Q: What does DFT-r2SCAN give for ScNiAs [P63mc, no. 186] (NSP calculation)?
A: The density is 6.41 g/cm³, the cohesive energy is 4.91 eV/atom and the states at Fermi level is 0.084 per eV per atom.

Task: estimate the r²SCAN+rVV10 result for Ca2Yb2Sb2Te [P212121, no. 19].
Answer: density 6.47 g/cm³, energy above competing phases 23 meV/atom and cohesive energy 3.83 eV/atom

Task: estimate the r²SCAN+rVV10 result for Ta5Ni13Se2 [Immm] (no spin).
Answer: density 11.09 g/cm³, cohesive energy 5.91 eV/atom and states at Fermi level 0.339 per eV per atom

Task: estimate the DFT-r2SCAN result for Cs2Sb2O5 [P4/nmm, no. 129].
Answer: density 4.66 g/cm³, energy above competing phases 165 meV/atom and cohesive energy 3.80 eV/atom

Q: What does r²SCAN+rVV10 give for K4MnO3I2 [C2/m, no. 12]?
A: The density is 3.11 g/cm³, the energy above competing phases is 30 meV/atom and the cohesive energy is 3.70 eV/atom.

Task: estimate the DFT-r2SCAN result for Na2Cu6S5 [I-4m2, no. 119].
Answer: density 4.61 g/cm³, energy above competing phases 57 meV/atom, cohesive energy 3.59 eV/atom and states at Fermi level 0.51 per eV per atom

Task: estimate the DFT-r2SCAN result for LiTaNi4 [F-43m, no. 216] (NSP calculation).
Answer: density 9.81 g/cm³, cohesive energy 4.84 eV/atom and states at Fermi level 0.469 per eV per atom

Task: estimate the r²SCAN+D4 result for (C4H6O2)(Br2) [C2/m, no. 12].
Answer: density 2.01 g/cm³ and energy above competing phases 277 meV/atom

Task: estimate the DFT-r2SCAN result for CsCu2VSe4 [Pma2, no. 28].
Answer: density 4.32 g/cm³, energy above competing phases 23 meV/atom and cohesive energy 3.75 eV/atom

Task: estimate the DFT-r2SCAN result for ScCrB4 [Pbam, no. 55].
Answer: density 4.32 g/cm³, cohesive energy 6.12 eV/atom and states at Fermi level 0.04 per eV per atom

Q: What does DFT-r2SCAN give for RbBrF6 (rubidium hexafluoridobromate(V)) [R-3, no. 148]?
A: The density is 3.63 g/cm³, the energy above competing phases is -64 meV/atom and the cohesive energy is 2.50 eV/atom.

Q: What does DFT-r2SCAN give for ThAuIn [F-43m, no. 216]?
A: The density is 11.02 g/cm³, the energy above competing phases is -73 meV/atom and the cohesive energy is 4.65 eV/atom.

Task: estimate the DFT-PBEsol result for L12 trinickel silicide (uniaxially strained by -1.6% along [110]).
Answer: density 8.238 g/cm³, mean distance to the nearest neighbour 2.408 Å, shortest distance from Si to its first shell of neighbours 2.408 Å, longest distance from Si to its first shell of neighbours 2.451 Å and mean transverse strain 0.439 %
Experimentally, unstrained Ni3Si (cubic, Pm-3m) has a density of 7.9 g/cm³.

Task: estimate the DFT-r2SCAN result for ordered Hg0.5Zn0.5 [P4/mmm, no. 123].
Answer: density 11.35 g/cm³, energy above competing phases 157 meV/atom, cohesive energy 0.81 eV/atom and states at Fermi level 0.26 per eV per atom

Task: estimate the DFT-r2SCAN result for Pb3Bi [Cmcm, no. 63].
Answer: density 10.78 g/cm³, energy above competing phases 18 meV/atom, cohesive energy 2.67 eV/atom and states at Fermi level 0.51 per eV per atom

Task: estimate the DFT-r2SCAN result for KNaPtAs2 [P21/c, no. 14].
Answer: density 6.23 g/cm³, energy above competing phases 31 meV/atom and cohesive energy 3.27 eV/atom

Task: estimate the DFT-r2SCAN result for Li2CuO3 [C2/m].
Answer: density 4.18 g/cm³, energy above competing phases 70 meV/atom, cohesive energy 3.90 eV/atom and states at Fermi level 0.21 per eV per atom

Q: What does DFT-PBEsol give for zinc-blende cadmium monosulfide (biaxially strained by +3% in the (001) plane)?
A: The density is 4.779 g/cm³, the mean distance to the nearest neighbour is 2.539 Å, the shortest distance from Cd to its first shell of neighbours is 2.539 Å, the longest distance from Cd to its first shell of neighbours is 2.539 Å and the strain normal to the (001) plane is -4.621 %.
Experimentally, unstrained CdS (cubic, F-43m) has a density of 4.82 g/cm³.

Task: estimate the DFT-r2SCAN result for LiTi5N6 [C2/m].
Answer: density 4.92 g/cm³, energy above competing phases -19 meV/atom, cohesive energy 6.31 eV/atom and states at Fermi level 0.32 per eV per atom

Q: What does r²SCAN+rVV10 give for CsBaSb [Pnma, no. 62]?
A: The density is 4.59 g/cm³, the energy above competing phases is -42 meV/atom and the cohesive energy is 2.95 eV/atom.

Task: estimate the DFT-PBEsol result for CoWMo2Si8 [Immm, no. 71].
Answer: density 7.039 g/cm³, mean distance to the nearest neighbour 2.533 Å, lattice constant a 4.495 Å, lattice constant b 7.721 Å, lattice constant c 8.963 Å and mean distance from W to its 10 nearest neighbours 2.616 Å

Q: What does r²SCAN+U give for K2NiO3 [Pnma, no. 62]?
A: The density is 3.64 g/cm³ and the energy above competing phases is 19 meV/atom.

Q: What does r²SCAN+rVV10 give for NaBe2F5 [P321, no. 150]?
A: The density is 2.72 g/cm³ and the cohesive energy is 5.03 eV/atom.

Q: What does DFT-r2SCAN give for FeV2S4 [C2/m]?
A: The density is 4.08 g/cm³, the cohesive energy is 4.71 eV/atom and the states at Fermi level is 0.18 per eV per atom.